First-principles data

Crystal	Symmetry	Method	Remark	Result
monoclinic BaAu2Bi2	P21/m, No. 11	DFT-r2SCAN	-	cell volume V 289.2 Å³; number of formula units Z 2; volume per atom 28.92 Å³
TmMn2Al10	Cmcm	DFT-PBE	-	cell volume (52 atoms) 825.2 Å³; volume per atom 15.87 Å³
tetragonal LaIr3Zn4	P4/mmm, No. 123	DFT-PBE	-	conventional cell volume 148.6 Å³; number of formula units Z 1
Ni2GeSi	Pmm2	DFT-PBEsol	-	volume of the conventional unit cell (4 atoms) 48.28 Å³; volume per atom 12.07 Å³
rhombohedral Mg5Ag	R32, No. 155	DFT-PBEsol	-	volume of the conventional unit cell (hexagonal axes, 18 atoms) 367.2 Å³
MnCo3Ge2	P-3m1	DFT-r2SCAN	-	unit cell volume 70.26 Å³; number of atoms in the cell 6; volume per atom 11.71 Å³
LiAgCl2	P4/mmm	r2SCAN+rVV10	-	volume of the unit cell 78.12 Å³; number of formula units Z 1
Ba3Nb5O15	P4/mbm	DFT-r2SCAN	-	volume of the conventional unit cell (Z = 2) 637.1 Å³
rhombohedral ZrNbMoP3	R3, No. 146	DFT-r2SCAN	-	conventional cell volume (hexagonal axes, Z = 3) 293.1 Å³; volume per atom 16.29 Å³
Co	Fm-3m	DFT-r2SCAN	-	unit cell volume (4 atoms) 43.36 Å³
tetragonal Pt2ThSe4	P42/mmc, No. 131	DFT-r2SCAN	-	unit-cell volume (14 atoms) 342.7 Å³
Lu5Sc3Te	P-62m	SevenNet-0 (machine-learned potential)	-	unit cell volume (Z = 1) 242.6 Å³
rhombohedral LuSc2N	R-3m, No. 166	MS-PBEl	-	conventional cell volume (hexagonal axes, 12 atoms) 232.8 Å³
K8Na3GaAl4F24	Pm-3m	DFT-r2SCAN	-	unit cell volume (40 atoms) 552.8 Å³
P2Te3	R-3m	r2SCAN+D4	-	unit-cell volume (hexagonal axes, Z = 3) 391.6 Å³
orthorhombic TiCo5	Cmmm, No. 65	DFT-r2SCAN	doubtful	volume of the unit cell (12 atoms) 137.0 Å³; volume per atom 11.41 Å³
B1 TiC	-	DFT-PBE	-	cell volume 81.38 Å³; number of formula units Z 4
cubic ZnF2	Pa-3, No. 205	r2SCAN+rVV10	-	unit-cell volume 124.7 Å³; number of formula units Z 4
tetragonal Y2NiGa	P4/mmm, No. 123	DFT-PBEsol	-	unit-cell volume (4 atoms) 81.18 Å³
rhombohedral Ga2Al2BSb5	R3m, No. 160	DFT-r2SCAN	-	volume of the unit cell (hexagonal axes) 812.0 Å³; number of atoms in the cell 30
triclinic C12H9Cl3INO	P-1, No. 2	r2SCAN+rVV10	-	unit-cell volume (54 atoms) 697.1 Å³
tetragonal AlMoPt6	P4/mmm, No. 123	DFT-r2SCAN	-	unit cell volume (8 atoms) 120.2 Å³; volume per atom 15.03 Å³
orthorhombic ZrGe2O6	C222, No. 21	MACE-MPA-0 (machine-learned potential)	-	unit cell volume 358.1 Å³; number of atoms in the cell 18
cubic Ti2VW	Fm-3m, No. 225	r2SCAN+rVV10	-	unit-cell volume (Z = 4) 252.5 Å³